Compound, Space group, Functional, E above hull [meV atom⁻¹], Cohesive energy E_c [eV atom⁻¹], Fermi-level density of states [per eV per atom], γ_bare [mJ/(mol K²)], Density ρ [g/cc]
CoZr6Si2, P-62m, r2SCAN, 75, 5.90, 1.18, 25.02, 6.37
Ti4Fe7Ge6, Im-3m, r2SCAN, 103, 4.67, 0.53, 21.1, 7.25